DFT results

strontium magnesium phosphide SrMg2P2 (P-3m1)
functional: MS2
unit cell volume: 115.4 Å³
number of formula units Z: 1
volume per atom: 23.08 Å³

AlB3Sb4 (Cm)
functional: PET-OMat-S (machine-learned potential)
unit cell volume: 338.1 Å³
number of atoms in the cell: 16

rosiaite-type calcium metaantimonate
functional: LDA
conventional cell volume: 119.0 Å³
number of atoms in the cell: 9

Ca3Zn2 (P42/mnm)
functional: r2SCAN
unit cell volume: 554.8 Å³
number of formula units Z: 4
volume per atom: 27.74 Å³